Computed values

With r2SCAN, we obtain for BaLaPd2In4 (Amm2, orthorhombic) an elastic constant (C44) of 13.4 GPa, an elastic constant (C55) of 21.3 GPa and an elastic constant (C66) of 48.1 GPa.

Calculations on YMgAl4 (Immm, orthorhombic) with r2SCAN yield an elastic constant (C11) of 157 GPa, an elastic constant (C12) of 40.9 GPa, an elastic constant (C13) of 39.7 GPa, an elastic constant (C22) of 97.1 GPa, an elastic constant (C23) of 22.8 GPa and an elastic constant (C33) of 178 GPa.

With r2SCAN, we obtain for Ca5LaN4 (C2/m) an elastic constant (C44) of 27.1 GPa, an elastic constant (C55) of 25.2 GPa, an elastic constant (C66) of 43.0 GPa, an elastic constant (C15) of -3.3 GPa, an elastic constant (C25) of -2.5 GPa and an elastic constant (C35) of -2.4 GPa.

Calculations on Ca2AuZn6 (P-3m1, trigonal) with r2SCAN (remark: elastically unstable) yield an elastic constant (C11) of 94.0 GPa, an elastic constant (C12) of 46.0 GPa, an elastic constant (C13) of 60.6 GPa, an elastic constant (C33) of 94.9 GPa, an elastic constant (C44) of 25.1 GPa and an elastic constant (C14) of 27.1 GPa.

Calculations on Sc6SiP2Se3 (C2/m, monoclinic) with r2SCAN yield an elastic constant (C11) of 193 GPa, an elastic constant (C12) of 35.7 GPa, an elastic constant (C13) of 39.5 GPa, an elastic constant (C22) of 168 GPa, an elastic constant (C23) of 67.6 GPa and an elastic constant (C33) of 162 GPa.

Calculations on Ti4Pd3Al2 (C2/m, monoclinic) with r2SCAN yield an elastic constant (C46) of 5.5 GPa.

Calculations on CaSbF5 (P21/c, monoclinic) with r2SCAN yield an elastic constant (C11) of 73.9 GPa, an elastic constant (C12) of 55.1 GPa, an elastic constant (C13) of 28.3 GPa, an elastic constant (C22) of 85.2 GPa, an elastic constant (C23) of 33.8 GPa and an elastic constant (C33) of 51.8 GPa.

With r2SCAN+U, we obtain for CrVF6 (R-3, rhombohedral) an elastic constant (C11) of 81.9 GPa, an elastic constant (C12) of -13.8 GPa, an elastic constant (C13) of 36.7 GPa, an elastic constant (C33) of 120 GPa, an elastic constant (C44) of 67.9 GPa and an elastic constant (C14) of -32.1 GPa.

With r2SCAN, we obtain for Ca2MgGa3 (Cm, monoclinic) an elastic constant (C44) of 47.2 GPa, an elastic constant (C55) of 31.5 GPa, an elastic constant (C66) of 36.3 GPa, an elastic constant (C15) of -2.8 GPa, an elastic constant (C25) of 10.9 GPa and an elastic constant (C35) of -5.2 GPa.

With r2SCAN+rVV10, we obtain for tin disulfide (R-3m, rhombohedral) an elastic constant (C11) of 135 GPa, an elastic constant (C12) of 33.5 GPa, an elastic constant (C13) of 10.7 GPa, an elastic constant (C33) of 28.4 GPa, an elastic constant (C44) of 8.5 GPa and an elastic constant (C14) of -3.6 GPa.

With r2SCAN, we obtain for NiHg4 (Im-3m, cubic) an elastic constant (C11) of 109 GPa, an elastic constant (C12) of 47.6 GPa and an elastic constant (C44) of 36.1 GPa.

With r2SCAN+U+rVV10, we obtain for MnH2P3O10·2H2O (P2/c, monoclinic) an elastic constant (C44) of 11.8 GPa, an elastic constant (C55) of 16.3 GPa, an elastic constant (C66) of 3.6 GPa, an elastic constant (C15) of 1.8 GPa, an elastic constant (C25) of 1.8 GPa and an elastic constant (C35) of -5.7 GPa.

With r2SCAN+rVV10, we obtain for C4H9Cl3Sn (P21/m, monoclinic) (remark: elastically unstable) an elastic constant (C11) of 15.1 GPa, an elastic constant (C12) of 6.5 GPa, an elastic constant (C13) of 6.0 GPa, an elastic constant (C22) of 11.6 GPa, an elastic constant (C23) of 8.4 GPa and an elastic constant (C33) of 21.3 GPa.

Calculations on Rb6AlSb3 (P21/m, monoclinic) with r2SCAN+rVV10 yield an elastic constant (C44) of 8.1 GPa, an elastic constant (C55) of 12.3 GPa, an elastic constant (C66) of 5.5 GPa, an elastic constant (C15) of -1.7 GPa, an elastic constant (C25) of 1.1 GPa and an elastic constant (C35) of 0.3 GPa.

Calculations on yttrium pyrogermanate (P43212, tetragonal) with r2SCAN yield an elastic constant (C11) of 264 GPa, an elastic constant (C12) of 92.9 GPa, an elastic constant (C13) of 84.0 GPa, an elastic constant (C33) of 280 GPa, an elastic constant (C44) of 42.4 GPa and an elastic constant (C66) of 55.4 GPa.

Calculations on YMnGeO5 (P-1, triclinic) with r2SCAN+U yield an elastic constant (C44) of 70.5 GPa, an elastic constant (C55) of 43.2 GPa, an elastic constant (C66) of 52.4 GPa, an elastic constant (C14) of 2.8 GPa, an elastic constant (C15) of -5.8 GPa and an elastic constant (C16) of -14.5 GPa.

Calculations on RbBi3S5 (Pnma, orthorhombic) with r2SCAN+rVV10 yield an elastic constant (C44) of 10.1 GPa, an elastic constant (C55) of 19.9 GPa and an elastic constant (C66) of 13.3 GPa.

With r2SCAN, we obtain for Mg5Sn3 (Cmmm, orthorhombic) an elastic constant (C44) of 2.8 GPa, an elastic constant (C55) of 23.8 GPa and an elastic constant (C66) of 9.0 GPa.

Calculations on MnBr2 (R-3m) with r2SCAN+U+rVV10 yield an elastic constant (C11) of 60.2 GPa, an elastic constant (C12) of 18.9 GPa, an elastic constant (C13) of 9.1 GPa, an elastic constant (C33) of 25.8 GPa, an elastic constant (C44) of 6.1 GPa and an elastic constant (C14) of -1.6 GPa.

Calculations on PbC4NH5S2 (P-1, triclinic) with r2SCAN yield an elastic constant (C44) of 8.8 GPa, an elastic constant (C55) of 8.4 GPa, an elastic constant (C66) of 8.7 GPa, an elastic constant (C14) of -1.2 GPa, an elastic constant (C15) of -3.1 GPa and an elastic constant (C16) of -4.5 GPa.

With r2SCAN, we obtain for Tb3Ru2Ge3 (Cmcm) an elastic constant (C11) of 194 GPa, an elastic constant (C12) of 86.8 GPa, an elastic constant (C13) of 61.8 GPa, an elastic constant (C22) of 158 GPa, an elastic constant (C23) of 59.1 GPa and an elastic constant (C33) of 205 GPa.

With r2SCAN, we obtain for Nb5SiAs2 (I4/mcm) an elastic constant (C11) of 357 GPa, an elastic constant (C12) of 143 GPa, an elastic constant (C13) of 125 GPa, an elastic constant (C33) of 294 GPa, an elastic constant (C44) of 95.1 GPa and an elastic constant (C66) of 124 GPa.

Calculations on InTa3O9 (P21/m, monoclinic) with r2SCAN yield an elastic constant (C46) of 5.1 GPa.

With r2SCAN, we obtain for NaSr2AlP3 (C2/m, monoclinic) an elastic constant (C11) of 79.5 GPa, an elastic constant (C12) of 33.2 GPa, an elastic constant (C13) of 23.2 GPa, an elastic constant (C22) of 107 GPa, an elastic constant (C23) of 25.6 GPa and an elastic constant (C33) of 101 GPa.

With r2SCAN, we obtain for CaBi2TeO8 (Cmmm, orthorhombic) an elastic constant (C11) of 301 GPa, an elastic constant (C12) of 8.7 GPa, an elastic constant (C13) of 81.5 GPa, an elastic constant (C22) of 254 GPa, an elastic constant (C23) of 113 GPa and an elastic constant (C33) of 275 GPa.

With r2SCAN, we obtain for Sr2ScGaO5 (Cmc21, orthorhombic) an elastic constant (C44) of 62.3 GPa, an elastic constant (C55) of 55.2 GPa and an elastic constant (C66) of 71.5 GPa.

With r2SCAN, we obtain for V4W2Al3 (P-1, triclinic) an elastic constant (C24) of 0.0 GPa, an elastic constant (C25) of 24.3 GPa, an elastic constant (C26) of -19.2 GPa, an elastic constant (C34) of -1.6 GPa, an elastic constant (C35) of -28.6 GPa and an elastic constant (C36) of 13.0 GPa.

Calculations on RbVOF3 (Pbam, orthorhombic) with r2SCAN+U yield an elastic constant (C44) of 21.4 GPa, an elastic constant (C55) of 18.9 GPa and an elastic constant (C66) of 11.8 GPa.

With r2SCAN, we obtain for uranium beryllide (Fm-3c, cubic) an elastic constant (C11) of 305 GPa, an elastic constant (C12) of 19.7 GPa and an elastic constant (C44) of 131 GPa. Experiment gives it a C11 of 265 GPa (298 K, inelastic neutron scattering) and a C44 of 134 GPa (298 K, inelastic neutron scattering).

With r2SCAN, we obtain for La2CoAu (Amm2, orthorhombic) an elastic constant (C11) of 68.0 GPa, an elastic constant (C12) of 51.9 GPa, an elastic constant (C13) of 51.2 GPa, an elastic constant (C22) of 78.4 GPa, an elastic constant (C23) of 52.0 GPa and an elastic constant (C33) of 95.9 GPa.

With r2SCAN, we obtain for NaTl3Cu4Te2O12 (C2/m, monoclinic) an elastic constant (C46) of -5.4 GPa.

With r2SCAN+U, we obtain for SrMgCr(PO4)2 (P-1, triclinic) an elastic constant (C44) of 62.6 GPa, an elastic constant (C55) of 41.2 GPa, an elastic constant (C66) of 52.7 GPa, an elastic constant (C14) of 14.7 GPa, an elastic constant (C15) of 26.8 GPa and an elastic constant (C16) of 7.6 GPa.